Calculated properties

| Crystal | Space group | Case | Theory | Remark | Result |
|---|---|---|---|---|---|
| Y0.6Al0.4O1.5/1L MoS2 interface | - | - | r²SCAN | a learned potential made the glass; this method failed its lab check | insulator density 4.285 g/cm³; insulator's optical permittivity 3.353 |
| tetragonal intermetallic Mg3NiAu2 | P4/mmm, No. 123 | - | PBEsol | - | density of states within about 0.4 eV of the Fermi level 0.375 states/eV per atom |
| CuCd2GaS4 | Cm | - | r²SCAN | - | elastic constant (C11) 110 GPa; elastic constant (C12) 45.3 GPa; elastic constant (C13) 54.1 GPa; elastic constant (C22) 94.6 GPa; elastic constant (C23) 47.6 GPa; elastic constant (C33) 87.5 GPa |
| cubic thallium nickel oxide (Tl2Ni2O7) | Fd-3m, No. 227 | neutral O vacancy defect, oxygen chemical potential at its upper limit | r²SCAN | - | formation energy 1.23 eV |
| LaMg6Zn2 | P4/mmm | - | r²SCAN | - | permittivity at 633 nm (ε1) -17; permittivity at 633 nm (ε2) 25 |
| Rb2Ag2BaCl6 | C2/m | - | r²SCAN+rVV10 | - | energy above hull 98 meV/atom; cohesive energy 3.45 eV/atom; density 3.45 g/cm³ |
| monoclinic aluminum bromide (AlBr2) | C2/m, No. 12 | - | r²SCAN+D3(BJ) | doubtful: it relaxed to a cell whose proportions differ from the given one's by over 8% | lowest optical phonon at the zone centre (negative if imaginary) 34.08 cm⁻¹ |
| orthorhombic intermetallic V2PdPt5 | Pbam, No. 55 | - | r²SCAN | - | field gradient Vzz (V) -0.33 ×10²¹ V/m²; quadrupole coupling size (V) 0.414 MHz; highest NQR line (V) 0.086 MHz; field gradient Vzz (Pd) -3.05 ×10²¹ V/m²; field gradient's asymmetry (Pd) 0.17 |
| monoclinic LiVP2Se6 | C2, No. 5 | - | r²SCAN+rVV10 | - | nearest neighbours (P–P) 2.19 Å; nearest neighbours (P–Se) 2.20 Å; nearest neighbours (V–Se) 2.58 Å; nearest neighbours (Li–Se) 2.72 Å |
| orthorhombic PuBrF2 | Cmcm, No. 63 | - | r²SCAN+U | - | energy above hull 24 meV/atom; density 7.88 g/cm³ |
| ThNF | R-3m | - | SevenNet-0 (machine-learned potential) | without LO-TO splitting | highest zone-center phonon frequency 531 cm-1 |
| orthorhombic dicalcium germanide | - | - | HSE06 | - | calculated least direct gap 0.77 eV |
| trigonal strontium magnesium arsenide (SrMg2As2) | P-3m1, No. 164 | - | r²SCAN+rVV10 | - | volume 24.8 Å³/atom |
| Sr3Ga2Si4 | C2/m | - | r²SCAN | - | sunlight absorbed by an opaque piece 53 %; daylight through a 10 nm film 24 %; width of hyperbolic range 0.00 eV; mean interband ε2 from 800 to 2500 nm 14 |
| monoclinic ordered Ba0.5Sr0.5BiO3 | P2_1, No. 4 | negative charge carriers (e⁻) | HSE06 + spin-orbit coupling | - | highest power factor over relaxation time (300 K) 5.7 ×10¹⁰ W/(m K² s); highest power factor over relaxation time (600 K) 20 ×10¹⁰ W/(m K² s); highest power factor over relaxation time (900 K) 39 ×10¹⁰ W/(m K² s) |
| hexagonal intermetallic Ta2CuGa3 | P6_3/mmc, No. 194 | - | r²SCAN | - | formation energy -0.28 eV/atom |